Ni₂BaN₄ (Cmmm, no. 65) / r2SCAN / N(EF) 0.19 per eV per atom
CuPd₂Fe (P4/mmm, no. 123) / PET-OMat-S (machine-learned potential) (remark: without LO-TO splitting) / highest-frequency Γ mode without LO–TO splitting 240 cm-1